First-principles data

Calculations on cesium barium hydride (CsBaH$_3$) (Pm$\bar{3}$m, #221) with LAK yield a harmonic mean of the directional hole effective masses of 0.784 m_e.
With rev-vdW-DF2, we obtain for GeMnO$_2$ (Cmc2$_1$, #36) (-2% biaxial strain in the (010) plane) (remark: doubtful) a harmonic mean of the directional hole effective masses of 1.671 m_e.
With PBEsol, we obtain for ordered PbCdS$_{1.5}$Te$_{0.5}$ (Pm, #6) a harmonic mean of the directional hole effective masses of 0.554 m_e, a VRH shear modulus G of 8.27 GPa, a modulus of elasticity (Hill average) of 22.99 GPa, a Poisson's ratio (Hill) of 0.389 and a speed of sound (longitudinal, polycrystalline) of 2.733 km s⁻¹.
Calculations on Be2Zn3S5 (R3m) (at 2.5 GPa) with r2SCAN yield a harmonic mean of the directional hole effective masses of 0.522 m_e.
With PBEsol, we obtain for AlAs$_2$In$_5$P$_4$ (P3m1, #156) (remark: doubtful: the gap is so narrow that the bands may be inverted) a harmonic mean of the directional hole effective masses of 0.086 m_e.
With PBEsol, we obtain for ordered Ba$_{0.5}$Sr$_{0.5}$ScF$_5$ (C2, #5) (remark: doubtful) a harmonic mean of the directional hole effective masses of 8.274 m_e.
Calculations on Rb2HfCl4Br2 (I4/m) with r2SCAN (remark: doubtful) yield a harmonic mean of the directional hole effective masses of 1.828 m_e.
With rSCAN, we obtain for RbKCa2Sb2 (P4mm) (remark: doubtful) a harmonic mean of the directional hole effective masses of 2.414 m_e.
With PBEsol+D3(BJ), we obtain for BeHSbSr (P3m1, #156) a harmonic mean of the directional hole effective masses of 0.728 m_e.
Calculations on Be$_4$CdS$_2$Se$_3$ (Imm2, #44) with HSE06 (remark: doubtful) yield a harmonic mean of the directional hole effective masses of 0.557 m_e.
With HISS, we obtain for CsF$_6$GeLi (P312, #149) (remark: doubtful) a harmonic mean of the directional hole effective masses of 2.192 m_e.
Calculations on trigonal TlCdAsBr6 (P312) with r2SCAN-L yield a harmonic mean of the directional hole effective masses of 1.560 m_e.